DFT results

At the r2SCAN+U+rVV10 level, alpha-CrF₄ shows an isochoric heat capacity (50 K) of 20.0 J/(mol K), an isochoric heat capacity (100 K) of 47.0 J/(mol K), an isochoric heat capacity (200 K) of 80.0 J/(mol K), an isochoric heat capacity (298 K) of 97.5 J/(mol K), an isochoric heat capacity (600 K) of 116.0 J/(mol K) and an isochoric heat capacity (1000 K) of 121.5 J/(mol K).
At the DFT (r2SCAN) level, Cd₄Be₃Si₃O₁₂Se (space group P4̄3n, no. 218) shows an isochoric heat capacity (50 K) of 78 J/(mol K), an isochoric heat capacity (100 K) of 168 J/(mol K), an isochoric heat capacity (200 K) of 294 J/(mol K), an isochoric heat capacity (298 K) of 382 J/(mol K), an isochoric heat capacity (600 K) of 504 J/(mol K) and an isochoric heat capacity (1000 K) of 545 J/(mol K).
According to r2SCAN+U, Zn2VO4 (space group C2/m) has an isochoric heat capacity (50 K) of 23.1 J/(mol K), an isochoric heat capacity (100 K) of 57.4 J/(mol K), an isochoric heat capacity (200 K) of 108.5 J/(mol K), an isochoric heat capacity (298 K) of 135.8 J/(mol K), an isochoric heat capacity (600 K) of 162.4 J/(mol K) and an isochoric heat capacity (1000 K) of 170.1 J/(mol K).
At the DFT (r2SCAN) level, K₂Zn₃O₄ (space group C2/c, no. 15) shows an isochoric heat capacity (50 K) of 45.0 J/(mol K), an isochoric heat capacity (100 K) of 102.6 J/(mol K), an isochoric heat capacity (200 K) of 164.7 J/(mol K), an isochoric heat capacity (298 K) of 190.8 J/(mol K), an isochoric heat capacity (600 K) of 215.1 J/(mol K) and an isochoric heat capacity (1000 K) of 220.5 J/(mol K).
At the DFT (r2SCAN) level, SiPN₃ (space group Cc, no. 9) shows an isochoric heat capacity (50 K) of 2.5 J/(mol K), an isochoric heat capacity (100 K) of 15.0 J/(mol K), an isochoric heat capacity (200 K) of 44.0 J/(mol K), an isochoric heat capacity (298 K) of 66.0 J/(mol K), an isochoric heat capacity (600 K) of 101.0 J/(mol K) and an isochoric heat capacity (1000 K) of 114.5 J/(mol K).
According to DFT (r2SCAN), CaNiGe (space group P4/nmm, no. 129) has an isochoric heat capacity (50 K) of 21.6 J/(mol K), an isochoric heat capacity (100 K) of 48.9 J/(mol K), an isochoric heat capacity (200 K) of 66.6 J/(mol K), an isochoric heat capacity (298 K) of 70.8 J/(mol K), an isochoric heat capacity (600 K) of 73.8 J/(mol K) and an isochoric heat capacity (1000 K) of 74.4 J/(mol K).
At the DFT (r2SCAN) level, MnRhTiS₄ (space group Cm, no. 8) shows an isochoric heat capacity (50 K) of 32.2 J/(mol K), an isochoric heat capacity (100 K) of 86.8 J/(mol K), an isochoric heat capacity (200 K) of 140.7 J/(mol K), an isochoric heat capacity (298 K) of 157.5 J/(mol K), an isochoric heat capacity (600 K) of 170.1 J/(mol K) and an isochoric heat capacity (1000 K) of 172.9 J/(mol K).
According to DFT (r2SCAN), MnGa2Se2S2 (space group P1) has an isochoric heat capacity (50 K) of 49.7 J/(mol K), an isochoric heat capacity (100 K) of 100.1 J/(mol K), an isochoric heat capacity (200 K) of 146.3 J/(mol K), an isochoric heat capacity (298 K) of 160.3 J/(mol K), an isochoric heat capacity (600 K) of 170.8 J/(mol K) and an isochoric heat capacity (1000 K) of 172.9 J/(mol K).